Formula; Symmetry; Functional; Remark; Result
V₂Co₄Si₃Ge; Amm2; HSE; "doubtful: the cells may be in different spin or electronic states, so their differences needn't come from the stated change; another spin order may be lower"; net magnetic moment 6.06 μB per formula unit
SmCs₃Sb₂; P4̄3m; r²SCAN+rVV10; 4f moments left out; total magnetic moment 0.00 μB per formula unit